Calculated properties

Compound & Space group & System & Functional & Remark & Result \\
\hline
AuTe2Se & C2/m & - & r2SCAN+rVV10 & - & DOS at the Fermi level 0.50 per eV per atom \\
MgVNi2 & P4/mmm & - & DFT-r2SCAN & - & reflectance dip wavelength 700 nm; dip reflectance 51 % \\
SSe2Zr & P21/m & - & r2SCAN+rVV10 & - & C46 -0.9 GPa \\
Zn2Zr3 & P4/mmm & - & DFT-r2SCAN & - & ρλ along the worst axis 80.6 ×10⁻¹⁶ Ω m² \\
AsCTiV & P63mc & - & DFT-r2SCAN & - & Re(ε) at 633 nm -0.16; imaginary permittivity ε″ at 633 nm 22 \\
C2H12ClNNa2O8P2 & P21/m & - & r2SCAN+rVV10 & - & main component Vzz of the EFG tensor at Cl 1.16 ×10²¹ V/m²; Cl-site field-gradient asymmetry parameter 0.04; absolute value of eQV_zz/h at the chlorine nucleus 2.29 MHz; frequency of the uppermost Cl NQR line 1.14 MHz \\
BiPd5 & Cmmm & - & DFT-r2SCAN & - & shear modulus μ 39.5 GPa; tensile modulus 109 GPa; Poisson's ratio 0.38; theoretical density 12.5 g/cm3; bulk modulus B 156 GPa; universal elastic anisotropy index 1.0 \\
Fm-3m Al(110) on P213 PtAl(110) & - & - & r2SCAN+rVV10 & - & interfacial work of separation 3.74 J/m^2; shortest distance across the interface 2.43 Å; ΔΦ (Al relative to PtAl) -0.630 eV \\
RbRhSSe & R3m & - & DFT-r2SCAN & - & convex hull distance ΔE_hull 7 meV per atom; atomization energy per atom 3.78 eV atom⁻¹; theoretical density 5.50 g/cm3 \\
CrPd5P & P4/mmm & neutral P vacancy, 28-atom cell, from the pure elements & vdW-DF2 & - & formation enthalpy 1.77 eV \\
RbLi3Cd4F12 & Im-3 & - & DFT-r2SCAN & - & electron effective mass for density of states calculations 0.53 m₀; effective density of states in the conduction band at 300 K 9.7e+18 per cm³; energy separation between the two lowest conduction bands 3.49 eV; mh* 2.2 m₀; mh* (DOS) 5.3 m₀; effective density of states in the valence band at 300 K 3.1e+20 per cm³ \\
Fe9O10 & P-1 & - & r2SCAN+U & - & electron effective mass m* 35.00 m₀ \\
Pt3S8Sn & P-3m1 & - & HSE06+D3(BJ) & - & electron effective mass m* 0.61 m₀ \\
Ag3Zn & P63/mmc & - & optPBE-vdW & - & electronic density of states near the Fermi level (within about 0.2 eV) 0.261 states/eV per atom \\
Co2MgSc3 & P4/mmm & - & DFT-r2SCAN & doubtful: two programs disagree under PBEsol & net magnetic moment μ 0.18 μB per atom \\
C8Ca4W4Zr3 & C2/m & - & DFT-r2SCAN & - & theoretical density 7.03 g/cm3; atomization energy per atom 6.44 eV atom⁻¹; density of states at the Fermi energy 0.395 per eV per atom \\
Cl6HgNaY & P-31c & - & r2SCAN+rVV10 & - & n(Y 4d) per atom summed over filled states 1.6; n(Hg 5d) per atom summed over filled states 10; centroid of the occupied Hg 5d PDOS (E_VBM = 0) -4.91 eV; n(Cl 3p) per atom summed over filled states 5.5; centroid of the occupied Cl 3p PDOS (E_VBM = 0) -1.37 eV \\
Ag4Be2GeSiTe8 & Amm2 & - & DFT-HSE06 & doubtful & computed minimum direct band gap 0.229 eV \\
infinite-layer CuO2Sr & P4/mmm & point defect Gd_Sr, 1 out of 8 & PBEsol+DMFT & - & maximum long-time d-shell magnetic moment in the paramagnetic phase 0.101 μB; max. instantaneous d moment 0.693 μB \\
PtRh3Y4 & P4/mmm & - & PET-MAD-S 1.6 (machine-learned potential) & - & stiffness matrix element C44 36.69 GPa; ν (Hill average) 0.336; polycrystalline longitudinal elastic wave velocity vl 4.140 km s⁻¹; aggregate shear-wave velocity VS 2.057 km s⁻¹; θD from the mean sound velocity 252.2 K \\
AgBO2 & I-42d & at a temperature of 600 K & DFT-r2SCAN & - & lattice heat conductivity 4.4 W/(m K); monoisotopic lattice thermal conductivity 4.5 W/(m K); κL at 100 nm grain size 3.8 W/(m K); phonon thermal diffusivity Dph 1.1 mm²/s; isochoric heat capacity per unit volume 3.94 MJ/(m³ K); mode-heat-capacity-weighted average anharmonic linewidth as a percentage of frequency 4.6 \\
Rb2PbCl6 & Fm-3m & - & r2SCAN + spin-orbit coupling & - & undoped conductivity σ divided by scattering time τ at 900 K 0.0013 ×10¹⁸ per Ω m s \\
CsHgLiSe2 & I-4m2 & - & DFT-PBEsol & - & lowest optical phonon frequency at Γ (imaginary shown as negative) 45.70 cm^-1 \\
CrMn5Ru2 & C2 & - & DFT-r2SCAN & - & ρλ along the worst axis 28.4 ×10⁻¹⁶ Ω m² \\